Y2B2O4SeS (No. 8) / G0W0+BSE / lowest direct exciton binding energy 0.798 eV / lowest optically allowed excitonic transition energy 4.232 eV / 589 nm refractive index with excitonic contributions included 2.011
Mg3ZnO4 (No. 166) / HSE06+BSE / lowest direct exciton binding energy 0.577 eV / 589 nm refractive index with excitonic contributions included 1.899
C6H8N2 (No. 14) / G0W0+BSE / lowest direct exciton binding energy 2.580 eV / 589 nm refractive index with excitonic contributions included 1.721
Ta2O5 (No. 12) / G0W0+BSE / lowest direct exciton binding energy 0.756 eV / lowest optically allowed excitonic transition energy 4.969 eV / 589 nm refractive index with excitonic contributions included 1.951; vs experiment: Ta2O5 (phase not stated): refractive index = 2.28 (at 400 nm)
SeS (P1), +1.5% biaxial strain in the (010) plane / HSE06+BSE / lowest direct exciton binding energy 0.470 eV / lowest optically allowed excitonic transition energy 2.353 eV
CsKWO2F4 (No. 8), +3% (001) biaxial strain / HSE06+BSE / lowest direct exciton binding energy 3.370 eV
NaLaIn2Cl6 (No. 146) / G0W0+BSE (remark: doubtful) / lowest direct exciton binding energy 1.231 eV / lowest optically allowed excitonic transition energy 5.429 eV / 589 nm refractive index with excitonic contributions included 1.799
HfZrO4 (No. 65), shear strain of +2.25% between the [100] and [001] directions / HSE06+BSE / lowest direct exciton binding energy 0.447 eV / 589 nm refractive index with excitonic contributions included 2.214